Simulation summary

DFT-r2SCAN gives La2NiPd4Ga3 (No. 115) a theoretical band gap Eg of 0.00 eV. DFT-r2SCAN gives KTl2AgF8 (No. 47) a theoretical band gap Eg of 0.44 eV. evGW0@PBEsol gives Ga2S2Te (Cc) a theoretical band gap Eg of 2.96 eV. DFT-HSE06 gives RbTl2TiBr6 (No. 2) a theoretical band gap Eg of 2.37 eV.